Calculated properties

Compound  Symmetry  System  Method  r²SCAN adsorption energy of H [eV]
TiVCN(001) surface  #129  slab: large  r²SCAN  0.34
YGaC(001) surface  #63  slab: large  r²SCAN  -0.79
Zr3O2  R-3c  (0001) surface, slab: large  r²SCAN  -1.09